Computed values

- HgRb2BrCl3 (space group Immm): r2SCAN+rVV10 energy above hull 51 meV/atom, cohesive energy 2.70 eV/atom, density 3.95 g/cm³, formation energy with spin-orbit coupling -1.581 eV/atom
- cubic diamond (carbon), hole transport: r2SCAN with spin–orbit coupling Seebeck coefficient at 300 K (doping 1e+18 per cm³) 525 μV/K, Seebeck coefficient at 300 K (doping 1e+19 per cm³) 328 μV/K, Seebeck coefficient at 300 K (doping 1e+20 per cm³) 146 μV/K, Seebeck coefficient at 300 K (doping 1e+21 per cm³) 38 μV/K
- AuPd5As (space group P4/mmm): r2SCAN meta-GGA formation energy -0.25 eV/atom
- ThCaSi2O7 (space group C2): r2SCAN meta-GGA electrons per atom (filled shells, O 2p) 5.1, band centre from the valence band top (filled shells, O 2p) -2.01 eV
- Ag2Te (space group P212121): r2SCAN with spin–orbit coupling (remark: The undoped crystal's own electrons and holes change the coefficient by 10 μV/K or more up to 10²⁰ per cm³ at 300 K, up to 10²⁰ at 600 K and up to 10²⁰ at 900 K, and the second set's often at heavier doping and lower temperature too. Those values, of which some even have their sign reversed, hang on the overlap, and on giving electrons and holes the same relaxation time. r2SCAN can close a real gap. HSE06 gives these bands no gap) undoped carriers of each sign (300 K) 2e+19 per cm³, undoped carriers of each sign (600 K) 2.7e+19 per cm³, undoped carriers of each sign (900 K) 3.8e+19 per cm³
- SrY4Se5 (space group R-3m), +1.5% shear strain between [0001] and [1-100]: MVS density of states within about 0.2 eV of the Fermi level 0.369 states/eV per atom
- Au4Ag3Cu (space group I4/mmm): r2SCAN meta-GGA interband ε2 (0.5 eV) 23, interband ε2 (0.75 eV) 11, interband ε2 (1 eV) 10, interband ε2 (1.25 eV) 6.6, interband ε2 (1.5 eV) 2.9, interband ε2 (2 eV) 2.2
- Zr2MnIr2NiAl2 (space group P-4m2): PET-OMat-S (machine-learned potential) bulk modulus 173 GPa